Calculated properties

* ReS4Sn in P3m1, no. 156: LDA (remark: another spin order may be lower) magnetic moment 0.57 μB per formula unit
* FeO3Pt in R-3, no. 148: vdW-DF2 (remark: not the ground state) net moment 0.00 μB/formula unit
* B3O5Rb in P212121, no. 19: r2SCAN+rVV10 total magnetic moment 0.00 μB per formula unit
* Co2Cu in P2/m, no. 10: rev-vdW-DF2 (remark: another spin order may be lower) net magnetic moment 3.17 μB per formula unit
* Ni3O4 in Cmmm, no. 65: r2SCAN total spin moment 0.00 μB/formula unit
* NbFeSn2 in I4mm: r2SCAN net moment 0.00 μB/formula unit
* Ba2InTaO6 in Fm-3m: r2SCAN+rVV10 total spin moment 0.00 μB/formula unit
* CuMn2Zn in P4/mmm, no. 123: RPBE (remark: not the ground state) net magnetic moment 7.02 μB per formula unit
* Cu5O25Ta4Ti5V in P21, no. 4: r2SCAN net moment per formula unit 0.00 μB
* Se4Zr in P4/nbm, no. 125: r2SCAN+rVV10 magnetic moment 0.00 μB per formula unit
* Cs5CoSeO2 in P4/mmm: PBEsol+SOC (remark: another spin order may be lower) total spin moment per formula unit 2.00 μB
* B4MoSc in P6/mmm, no. 191: r2SCAN magnetic moment per formula unit 0.00 μB